First-principles data

r2SCAN+rVV10 gives Mn3Re3Cd2Ge4 in Cmmm a cell volume V (Z = 2) of 419.9 Å³.
DFT-r2SCAN gives SnP7 in R-3 a cell volume V (hexagonal axes) of 1284 Å³ and a number of atoms in the cell of 48.
DFT-PBEsol predicts that ordered V6Mo0.5W0.5Mn in I4/mmm has a cell volume V of 410.5 Å³ and a number of atoms in the cell of 32.
r2SCAN+rVV10 gives RbFeBeAs2 in Cccm a cell volume V of 430.6 Å³ and a number of atoms in the cell of 20.
SevenNet-0 (machine-learned potential) gives ordered NiGe0.25Si0.75 in Pmc21 a cell volume V (16 atoms) of 200.9 Å³.
r2SCAN+SOC gives TiMo3Ga2C2 in P3m1 a cell volume V of 105.8 Å³ and a number of formula units Z of 1.
DFT-r2SCAN predicts that Nb5N6 in P63/mcm has a cell volume V (Z = 2) of 244.6 Å³.
DFT-HSE06 predicts that Pd3Si in C2/m has a cell volume V of 230.3 Å³ and a number of atoms in the cell of 16.
r2SCAN+U predicts that Na3Fe4O8 in P-4 has a cell volume V (15 atoms) of 204.3 Å³ and a volume per atom of 13.62 Å³.
DFT-r2SCAN predicts that Lu2V2O7 in C2/m has a cell volume V of 305.6 Å³ and a number of atoms in the cell of 22.
DFT-PBEsol gives ZrTaMoWSi8 in P2 a cell volume V of 171.4 Å³ and a number of atoms in the cell of 12.
DFT-PBEsol gives Ag2NiSn in P4/nmm a cell volume V (Z = 2) of 129.1 Å³ and a volume per atom of 16.14 Å³.
r2SCAN+rVV10 predicts that Pt2Cu3 in C2/m has a cell volume V (Z = 2) of 130.1 Å³.
DFT-r2SCAN gives Co3Ir in P63/mmc a cell volume V (Z = 2) of 94.24 Å³.
LDA+SOC predicts that CaNbS3 in Pm-3m has a cell volume V of 107.3 Å³, a number of atoms in the cell of 5 and a volume per atom of 21.47 Å³.
BLYP gives Na2In3Br4Cl in C2/m a cell volume V (20 atoms) of 695.4 Å³.